Calculated properties

With DFT (r2SCAN), we obtain for YMg<sub>2</sub>Ge<sub>2</sub> (space group I4/mmm) (remark: metallic, and in good metals electrons carry most of the heat) a bulk over shear modulus of 2.70, a longitudinal sound speed of 4.74 km/s, a transverse sound speed of 2.36 km/s, a mean sound speed of 2.65 km/s, a Debye temperature of 286 K and a minimum lattice thermal conductivity of 0.69 W/(m K).
Calculations on Li3N (space group P6/mmm) with AM05 (remark: without LO-TO splitting) yield a highest zone-center phonon of 672 cm-1.
With r2SCAN with spin–orbit coupling, we obtain for TaFeIrPt (space group Pmmm) an orbital moments (spins along a, Ir) of 0.004 μB and an orbital moments (spins along a, Pt) of 0.002 μB.
Calculations on LaCdO (space group P4/nmm) with DFT (r2SCAN) yield a formation energy of -2.14 eV/atom.